a-O-In (40 at.% In, balance O) by r2SCAN+rVV10 (remark: a learned potential made the glass; this method failed its lab check; its conductivities tend to be low) -> κAF(100 K) 0.455 W/(m K), κAF(150 K) 0.596 W/(m K), κAF(200 K) 0.693 W/(m K), κAF(250 K) 0.758 W/(m K), κAF(400 K) 0.855 W/(m K), κAF(500 K) 0.883 W/(m K)
scandium zirconium titanium phosphide Sc2ZrTiP4 (P2/m) by r²SCAN -> calculated band gap 0.00 eV
lanthanum platinum zinc silicide La2Pt3ZnSi4 (P-4m2) by r²SCAN -> average Bader volume per La atom 20.3 Å³, average Bader volume per Pt atom 24.1 Å³, average Bader volume per Zn atom 14.3 Å³, average Bader volume per Si atom 14.0 Å³
K3Mn2O8 (R-3m) by HSE -> calculated lowest direct bandgap 0.33 eV
P-4m2 AlInP2(100) [zincblende (110)] on F-43m TiPtGe(110) by r2SCAN+rVV10 -> work of separation W_sep 2.73 J/m^2, shortest nearest-neighbor distance across the interface 2.46 Å, interface dipole 0.02 eV
SiO2 (silicon dioxide) (Ibam), at 6 GPa by rVV10 (remark: doubtful: it relaxed to a cell whose proportions differ from the given one's by over 8%) -> minimum optical phonon frequency ω_min at the Γ point (imaginary modes negative) 247.8 cm^-1
beta-tellurium(VI) oxide by r²SCAN -> minimum optical phonon frequency ω_min at the Γ point (imaginary modes negative) 226.9 cm^-1, average high-frequency dielectric constant 4.544, long-wavelength refractive index n∞ averaged over polarisation directions 2.132
InGa4Sb2As3 (R3m) by PET-OMat-S (machine-learned potential) -> G_VRH 27.88 GPa, Young's modulus E in the Hill approximation 70.08 GPa, stiffness matrix element C11 84.78 GPa, stiffness matrix element C12 28.59 GPa, stiffness matrix element C13 26.06 GPa, stiffness matrix element C33 102.4 GPa
La-Ag-Au-Ga compound La2Ag3AuGa4 (P-4m2) by r²SCAN -> atomic volume 21.1 A^3/atom
Na2CrO4·4H2O (P2_1/c) by r²SCAN -> electron effective mass at 7° from the a axis 28 m_0, conduction-band effective mass at 7° from the normal to the (001) plane 42 m_0
Y4As2PSe (P2/m) by r²SCAN -> stiffness matrix element C46 19.1 GPa
Br4Cl2Fr2Nb (I4/mmm) by HSE -> maximum absolute local magnetic moment on Nb (atomic-sphere integration) 0.63 μ_B
SnGe3 (P-4m2) by r²SCAN -> per-axis rms displacement of Sn atoms from equilibrium at 298 K 0.094 Å, per-axis rms displacement of Ge atoms from equilibrium at 298 K 0.093 Å
cesium thorium telluride Cs2ThTe3 (C2/m) by r2SCAN+rVV10 -> minimum Th–Te interatomic distance 3.16 Å, minimum Cs–Te interatomic distance 3.61 Å
Ga-Al compound GaAl3 (I4/mmm) by r²SCAN -> electric field gradient Vzz at Ga 0.98 ×10²¹ V/m², asymmetry parameter of the electric field gradient at Ga 0.00, Ga quadrupolar coupling magnitude 4.04 MHz, highest Ga NQR frequency 2.02 MHz
calcium tin telluride CaSn4Te5 (I4/mmm), free holes by HSE06 + spin-orbit coupling -> maximum power factor divided by relaxation time at 300 K 17 ×10¹⁰ W/(m K² s), maximum power factor divided by relaxation time at 600 K 43 ×10¹⁰ W/(m K² s), maximum power factor divided by relaxation time at 900 K 72 ×10¹⁰ W/(m K² s)
norbergite-type BFe3O6, at 600 K by r2SCAN+U -> wavenumber below which modes carry 50% of the heat in a polycrystal with 100 nm grains 90 cm^-1, wavenumber below which modes carry 90% of the heat in a polycrystal with 100 nm grains 262 cm^-1
CaO6SiTe (P-6c2) by r²SCAN -> density 4.518 g/cm^3, mean nearest-neighbor separation 1.878 Å, lattice parameter a 4.909 Å, unit-cell parameter c 10.28 Å, mean distance between the calcium site and the 6 closest atoms 2.397 Å
lithium strontium ruthenium fluoride LiSrRuF6 (P312) by r²SCAN -> on-site magnetic moment m_Ru 0.66 μ_B
BaZrTeO6 (P312) by r²SCAN -> net spin moment 0.00 μB/atom
francium copper neptunium telluride FrCuNpTe3 (Cmcm) by r2SCAN+rVV10 -> formation energy relative to the convex hull 0.0 meV/atom, density 7.09 g/cm^3, heat of formation with spin-orbit effects included -0.975 eV atom⁻¹
Ag2CdSe4Si (I-42m), +1% uniaxial strain along [001], other dimensions held by B3LYP+SOC -> calculated band gap 1.42 eV
C18H26CuN4O4S2 (P-1) by r2SCAN+rVV10 -> on-site magnetic moment m_Cu 0.64 μ_B
RbCl(100) (Fm-3m) with a HfSiS(001) (P4/nmm) overlayer by r2SCAN+rVV10 with HSE06 band edges (remark: this method failed a lab check: a barrier's change between two metals on one substrate) -> Ec − EF at the interface 3.88 eV, EF − Ev at the interface 2.41 eV
TiV2B2 (P4/mbm) by r²SCAN -> intensity reflection coefficient at 450 nm 49 %, intensity reflection coefficient at 550 nm 53 %, intensity reflection coefficient at 633 nm 55 %, intensity reflection coefficient at 650 nm 54 %
Fe5O8 (P4332) by r²SCAN -> largest atomic magnetic moment 3.53 μ_B, magnetisation μ0M 0.33 T, Fermi-level spin polarization magnitude 100 %, E(lowest non-FM order) − E(FM) -384 meV per magnetic atom
radium titanium sulfide Ra3TiS5 (I4/mcm) by HSE -> calculated band gap 2.43 eV
cubic scandium(III) oxide, complex of a scandium vacancy and a substitutional silicon impurity at the scandium site by HSE -> pair binding energy (Si_Sc• + V_Sc′′′ ⇌ (Si_Sc-V_Sc)′′, positive if bound) 1.03 eV, pair binding energy (Si_Sc′ + V_Sc′′′ ⇌ (Si_Sc-V_Sc)′′′′, positive if bound) -0.09 eV
lithium lead cerium bromide LiPbCeBr6 (P-31c) by r2SCAN+U -> net spin moment 0.11 μB/atom
BaSr2Y6O12 (P-6), at 600 K by r²SCAN -> median mean free path of heat-carrying phonons 3.1 nm, κ-weighted median phonon speed 2.7 km s⁻¹, κ-weighted median phonon relaxation time 1.4 ps
Ti-Pd-Zn compound Ti3Pd2Zn (P4mm) by r²SCAN -> G 47.0 GPa, E 127 GPa, ν 0.35, density 7.53 g/cm^3, inverse volume compressibility 146 GPa, AU 2.9
amorphous Al2O3 on Ge by r2SCAN with hybrid band edges (remark: a learned potential made the glass; this method failed its lab check) -> conduction-band offset ΔEc (Al2O3 minus Ge) 2.698 eV, valence-band offset ΔEv (barrier for holes from Ge into Al2O3) 3.934 eV; vs experiment: the interface of Ge with Al2O3: conduction band offset 2.1 eV (Al2O3's edge is the higher, film, oxide grown by ALD, internal photoemission)